First-principles data

RbGeAt3 (P21/m) was studied in r2SCAN+rVV10, where its volume of the conventional unit cell (10 atoms) equals 434.4 Å³.